First-principles data

[WC] MgZn2Se3 [I-4m2, No. 119]: softest optical mode frequency at q = 0 (negative if unstable) = 53.64 cm^-1
[r2SCAN meta-GGA] GaO(OH) [I41md]: mass per unit volume = 4.58 g/cm3, energy above the convex hull of competing phases = 99 meV/atom, cohesive energy of the solid = 4.34 eV/atom; vs experimental value: GaO(OH) (orthorhombic, Pnma): density = 5.2 g/cm³